Calculated properties

## LiAgGaF5 (space group C2/c)
AFQMC on the volume (with the RPA's size correction) results
bulk modulus from auxiliary-field quantum Monte Carlo: 41.7 GPa
V0 (AFQMC): 12.80 Å3/atom
volume correction ΔV/V from AFQMC: 1.6 %